First-principles data

| Formula | Theory | Remark | Interfacial separation [angstrom] |
|---|---|---|---|
| cobalt(0001)/Pb-terminated lead titanate (100) stack | r2SCAN+rVV10 | - | 2.30 |
| rhenium(0001)/SrO-terminated strontium titanate (001) stack | r2SCAN+rVV10 | the interface didn't stay intact | 2.48 |